Within r²SCAN, Cr5Se8 [C2/m] is found to have a shear modulus of 34 GPa and an elastic modulus of 86 GPa.
AgV2O6 [P-1] (at 600 K) was studied in r²SCAN, where its median v_g (heat carriers, lowest-κ direction) equals 1.5 km s⁻¹ and its median heat-carrier lifetime in the least thermally conductive direction equals 1.4 ps.
Within r2SCAN+rVV10, rhodium(001) on an iridium oxide (101) (rutile structure) substrate is found to have a reversible work per unit area to separate the interface into two free surfaces of 3.39 J/m^2, a work of adhesion (capped at twice the metal surface energy) of 3.39 J/m^2, a contact angle of 84 deg and an interfacial separation of 1.53 Å.
Within HSE, ordered Cd0.25Zn0.75Te [P-43m, #215] is found to have a theoretical band gap of 2.04 eV.
ordered ScHf0.5Ti1.5N3 [C2/m, #12] was studied in r²SCAN, where its mean atomic volume equals 10.4 Å^3/atom.
Within r²SCAN, Ni6PtSb [P-6m2, #187] is found to have a density of states at the Fermi level with spin-orbit coupling of 1.38 per eV per atom.
HfZrFeRu [F-43m, #216] was studied in r²SCAN, where its N(E_F) equals 0.36 per eV per atom.
Cs2NiCrS4 [Fddd, #70] was studied in r²SCAN, where its mean-field critical temperature equals 243 K, its Curie–Weiss θ equals -482 K and its magnon bandwidth equals 260 meV.
CrPt8 [I4/mmm] was studied in r²SCAN, where its average QTAIM atomic volume of Cr equals 9.2 Å3 and its average QTAIM atomic volume of Pt equals 15.8 Å3.
Within HSE06 + SOC, Ta4Ir5Sb5 [I-4, #82] is found to have an intrinsic electrical conductivity divided by the relaxation time at 900 K of 0.00097 ×10¹⁸ per Ω m s.
Within r²SCAN, YPdCuGe2 [I-4m2] is found to have an yttrium 4d density of states at the Fermi energy per eV per yttrium atom of 0.48, a palladium 4d density of states at the Fermi energy per eV per palladium atom of 0.22, a copper 3d density of states at the Fermi energy per eV per copper atom of 0.12, a germanium 4s density of states at the Fermi energy per eV per germanium atom of 0.038 and a germanium 4p density of states at the Fermi energy per eV per germanium atom of 0.28.
Within r2SCAN with HSE06 band edges, a missing Ti atom in tetragonal Zn2TiO4 (remark: further charges may be stable) is found to have a zero-phonon energy for hole capture at a centre of charge -4 of 2.16 eV, a lattice relaxation energy for hole capture by the -4 charge state of 0.54 eV, a ⟨ħω⟩ (h⁺ capture, initial q = -4) of 48 meV, a lower bound to the Huang-Rhys S factor for hole capture at a centre in charge state -4 of 11.3, a classical nonradiative hole-trapping barrier (defect charge -4 before capture) of 1.21 eV and a luminescence peak if a centre of charge -4 captures a hole radiatively of 1.62 eV.